Calculated properties

According to DFT (r2SCAN), Zn3Mg3Ca in P63/m, No. 176 has a shortest Zn–Zn distance of 2.74 Å, a d_NN(Mg–Zn) of 2.75 Å and a d_NN(Ca–Zn) of 3.00 Å.
At the DFT (r2SCAN) level, AlIn2La in P4/mmm, No. 123 shows a shortest In–In distance of 3.28 Å and a d_NN(La–Al) of 3.28 Å.
At the DFT (r2SCAN) level, Ga8In3Zn3 in Immm, No. 71 shows a shortest Ga–Ga distance of 2.60 Å, a d_NN(Zn–Ga) of 2.70 Å, a d_NN(Zn–In) of 3.03 Å and a d_NN(In–Ga) of 3.08 Å.
According to DFT (r2SCAN), Ca6Ge2O in P21/c, No. 14 has a d_NN(Ca–O) of 2.40 Å and a d_NN(Ca–Ge) of 3.00 Å.
According to DFT (r2SCAN), ZnOHF in Pnma, No. 62 has a d_NN(O–H) of 0.97 Å, a d_NN(H–F) of 1.89 Å and a d_NN(Zn–O) of 2.03 Å.
At the DFT (r2SCAN) level, PuCrZnO6 in P-31c, No. 163 shows a d_NN(Cr–O) of 1.95 Å, a d_NN(Pu–O) of 2.02 Å and a d_NN(Zn–O) of 2.13 Å.
According to r2SCAN+rVV10, MgAgKBr4 in P21/m, No. 11 has a d_NN(Mg–Br) of 2.48 Å, a d_NN(Ag–Br) of 2.66 Å and a d_NN(K–Br) of 3.23 Å.
According to r2SCAN+rVV10, LaCsSe4 in P4/nbm, No. 125 has a shortest Se–Se distance of 2.39 Å, a d_NN(La–Se) of 3.11 Å and a d_NN(Cs–Se) of 3.70 Å.
At the DFT (r2SCAN) level, CoHf2Sb in P21/m, No. 11 shows a d_NN(Hf–Co) of 2.60 Å and a d_NN(Co–Sb) of 2.61 Å.
According to r2SCAN+rVV10, Be2CsSbCl8 in R-3, No. 148 has a d_NN(Be–Cl) of 1.93 Å, a d_NN(Sb–Cl) of 2.67 Å and a d_NN(Cs–Cl) of 3.58 Å.
According to r2SCAN+U, RuCuO3 in Im-3, No. 204 has a d_NN(Cu–O) of 1.92 Å and a d_NN(Ru–O) of 1.97 Å.
According to r2SCAN+U, FeYSbO6 in P312, No. 149 has a d_NN(Fe–O) of 1.95 Å, a d_NN(Sb–O) of 1.98 Å and a d_NN(Y–O) of 2.30 Å.
According to DFT (r2SCAN), Cr2Ni3Rh4 in C2/m has a shortest Rh–Rh distance of 2.56 Å, a d_NN(Ni–Rh) of 2.57 Å and a d_NN(Cr–Rh) of 2.58 Å.
According to DFT (r2SCAN), Ga3Zn2Ca in P6/mmm, No. 191 has a d_NN(Zn–Ga) of 2.62 Å and a d_NN(Ca–Zn) of 3.23 Å.
According to DFT (r2SCAN), AuPb2 in I4/mcm has a shortest Au–Au distance of 2.87 Å and a d_NN(Au–Pb) of 3.13 Å.
At the r2SCAN+rVV10 level, beta-As2Te3 in R-3m, No. 166 shows a d_NN(As–Te) of 2.83 Å.
At the DFT (r2SCAN) level, AuPd4Sr2Sb3 in P-4m2, No. 115 shows a d_NN(Pd–Sb) of 2.60 Å, a d_NN(Pd–Au) of 2.69 Å and a d_NN(Sr–Au) of 3.49 Å.
According to DFT (r2SCAN), GaSc2P in Cmcm, No. 63 has a shortest Ga–Ga distance of 2.52 Å and a d_NN(Sc–P) of 2.54 Å.
According to DFT (r2SCAN), LaAg2CuF8 in P-1 has a d_NN(Cu–F) of 1.85 Å, a d_NN(Ag–F) of 2.20 Å and a d_NN(La–F) of 2.38 Å.
According to DFT (r2SCAN), Ga2CuPt4Mg in R-3m, No. 166 has a d_NN(Pt–Cu) of 2.61 Å, a d_NN(Pt–Ga) of 2.62 Å and a d_NN(Mg–Pt) of 2.67 Å.
According to r2SCAN+rVV10, C13H9N3O2 in P21, No. 4 has a d_NN(C–H) of 1.08 Å, a d_NN(O–N) of 1.22 Å, a d_NN(C–N) of 1.31 Å, a shortest N–N distance of 1.37 Å and a shortest C–C distance of 1.38 Å.
According to DFT (r2SCAN), PaAl4Cu3O12 in Im-3, No. 204 has a d_NN(Al–O) of 1.89 Å, a d_NN(Cu–O) of 1.94 Å and a d_NN(Pa–O) of 2.46 Å.
According to DFT (r2SCAN), VTiMnSe2S2 in Cm, No. 8 has a d_NN(Ti–S) of 2.33 Å, a d_NN(V–S) of 2.42 Å, a d_NN(Mn–S) of 2.50 Å, a d_NN(Mn–Se) of 2.61 Å and a d_NN(V–Se) of 2.63 Å.
At the DFT (r2SCAN) level, Ti11Ir4Ga9 in Cmmm shows a d_NN(Ti–Ir) of 2.57 Å, a shortest Ga–Ga distance of 2.63 Å, a d_NN(Ir–Ga) of 2.65 Å and a d_NN(Ti–Ga) of 2.76 Å.